Computed values

With LAK, we obtain for tetragonal TiSiO4 in I-4m2 a calculated energy band gap of 2.6 eV.

With HSE, we obtain for monoclinic ErAcPdSe3 in P21/m (remark: 4f levels left out) a calculated energy band gap of 0.7 eV.

With GGA-PBEsol, we obtain for tetragonal HfMg in P4/nmm a calculated energy band gap of 0.0 eV.

With r2SCAN+rVV10, we obtain for trigonal SrCd2Sb2 in P-3m1 a calculated energy band gap of 0.4 eV.

With HSE, we obtain for tetragonal RbZnP in P4/nmm (using the KZnP cell parameters) a calculated energy band gap of 0.7 eV.

With GW (G0W0@r2SCAN), we obtain for Mg2InSbN4 in Pmn21 a calculated energy band gap of 2.5 eV.

Calculations on rhombohedral ZrHTeI in R3m with HSE yield a calculated energy band gap of 1.8 eV.

With HSE, we obtain for monoclinic Sc3Ti2TaN6 in C2/m a calculated energy band gap of 0.0 eV.